Computed values

When Ag2ZnGeS4 [Pmn21] is calculated with r2SCAN, the εs is 9.
When Ba2Pt4ZnGe3 [P-4m2] is calculated with r2SCAN, the average Bader charge of Ba is 1.30 e, the average Bader charge of Pt is -0.97 e, the average Bader charge of Zn is 0.42 e and the average Bader charge of Ge is 0.29 e.
We ran LDA on a film with its surfaces parallel to the (001) planes of LaCuIn2 (≈11-Å-thick layer with the outermost In substituted by Ga, indices in the ordered crystal's lattice basis) and found that its calculated band gap is 0.0 eV.
When Gd3MoO7 [P212121] is calculated with HSE06, the optical permittivity ε_opt is 4.53, the optical refractive index is 2.13, the birefringence magnitude is 0.047, the reflectivity below the band gap is 0.130 and the electronic dipole polarizability is 19.1 Å³ per formula unit.